1. Fe4Ge3 (space group P-3m1): r2SCAN meta-GGA density 7.16 g/cm³, energy above competing phases 99 meV/atom, cohesive energy 4.29 eV/atom, states at Fermi level 0.23 per eV per atom
2. CsRbC2O2 (space group Cmcm): HSE06 hybrid DFT volume 20.6 Å³ per atom
3. Hf5TaFe6 (space group Cmmm): r2SCAN + SOC magnetic anisotropy constant 2.29 MJ/m³, magnetic anisotropy energy 0.43 meV per magnetic atom
4. K3Mn2PaSe6 (space group C2/m): r2SCAN+rVV10 shifted to the HSE06 gap refractive index at 589 nm (perpendicular to the ab plane) 2.34, refractive index at 589 nm (along b) 2.71, refractive index at 589 nm (along a) 2.71